{"compound": "V3Si deposited on InAlAs2(001)", "method": "r2SCAN with HSE06 band edges", "remark": "this method failed a lab check: a barrier's change between two contacts on one III–V crystal; this method failed a lab check: a barrier's change between two nitrides or other such compounds on Si or Ge", "n-type SBH [eV]": 0.68, "p-type SBH [eV]": 0.68}
{"compound": "As2Te3(100) with a tetragonal YSi2(001) overlayer", "method": "r2SCAN+rVV10 with HSE06 band edges", "remark": "this method failed a lab check: a barrier's change between two metals on one substrate", "n-type SBH [eV]": 0.15, "p-type SBH [eV]": 0.52}
{"compound": "Ga(010)–MoSSe monolayer (S side down) interface", "method": "r2SCAN+rVV10 with HSE06 band edges", "remark": "this method failed a lab check: a barrier's change between two contacts, against spectra", "n-type SBH [eV]": 0.416, "p-type SBH [eV]": 1.531}
{"compound": "ferroelectric orthorhombic HfO2(100) with a LaNi2(100) overlayer", "method": "r2SCAN+rVV10 with HSE06 band edges", "remark": "this method failed a lab check: a barrier's change between two metals on one substrate", "n-type SBH [eV]": 1.28, "p-type SBH [eV]": 4.76}
{"compound": "Au(001)/scheelite-structured CaWO4(001)", "method": "r2SCAN+rVV10 with HSE06 band edges", "n-type SBH [eV]": 1.79}
{"compound": "Cr(110)/B-type pentoxide-structured Nb2O5(110)", "method": "r2SCAN+rVV10 with HSE06 band edges", "n-type SBH [eV]": 0.32}
{"compound": "SrBi2Ta2O9(100) with a Ta2Se(001) overlayer", "method": "r2SCAN+rVV10 with HSE06 band edges", "remark": "this method failed a lab check: a barrier's change between two metals on one substrate", "n-type SBH [eV]": 0.12, "p-type SBH [eV]": 3.61}
{"compound": "TaSe2–MoSe2 monolayer interface", "method": "r2SCAN+rVV10 with HSE06 band edges", "remark": "this method failed a lab check: a barrier's change between two contacts, against spectra", "n-type SBH [eV]": 1.59, "p-type SBH [eV]": 0.219}
{"compound": "Ta5Si3 deposited on Si(100)", "method": "r2SCAN with HSE06 band edges", "remark": "this method failed its lab check", "n-type SBH [eV]": 0.47, "p-type SBH [eV]": 0.65}
{"compound": "Y3Si5 on In2AsP(110)", "method": "r2SCAN with HSE06 band edges", "remark": "this method failed a lab check: a barrier's change between two contacts on one III–V crystal; this method failed a lab check: a barrier's change between two nitrides or other such compounds on Si or Ge", "n-type SBH [eV]": -0.35, "p-type SBH [eV]": 1.10}
{"compound": "Co(0001)/M′-fergusonite-structured YTaO4(010)", "method": "r2SCAN+rVV10 with HSE06 band edges", "n-type SBH [eV]": 1.19}
{"compound": "Rh(110)–WSSe monolayer (Se side down) interface", "method": "r2SCAN+rVV10 with HSE06 band edges", "remark": "this method failed a lab check: a barrier's change between two contacts, against spectra", "n-type SBH [eV]": 1.07, "p-type SBH [eV]": 0.858}
{"compound": "BaI2(100) with a ScAs(100) overlayer", "method": "r2SCAN+rVV10 with HSE06 band edges", "remark": "this method failed a lab check: a barrier's change between two metals on one substrate", "n-type SBH [eV]": 1.63, "p-type SBH [eV]": 2.27}
{"compound": "LiI(100) with a tetragonal YSi2(001) overlayer", "method": "r2SCAN+rVV10 with HSE06 band edges", "remark": "this method failed a lab check: a barrier's change between two metals on one substrate", "n-type SBH [eV]": 2.89, "p-type SBH [eV]": 2.07}
{"compound": "P6/mmm TaB2(0001) on Fdd2 PdF4(100)", "method": "r2SCAN+rVV10 with HSE06 band edges", "remark": "this method failed a lab check: a barrier's change between two metals on one substrate", "n-type SBH [eV]": 1.51, "p-type SBH [eV]": 1.45}
{"compound": "film of a-Zr0.6Ge0.4O2 on 4H-SiC", "method": "r2SCAN with hybrid band edges", "remark": "a learned potential made the glass; this method failed a lab check: barrier for electrons", "conduction band offset of Zr0.6Ge0.4O2 with respect to 4H-SiC [eV]": 0.405}